Formula	Space group	Case	Method	Perpendicular relaxation of the outermost mercury atoms away from the slab's central plane [angstrom]
Hg1 P2	Pna2₁	(110) surface plane, top layer Hg, then Hg1 P2	DFT-r2SCAN	-0.97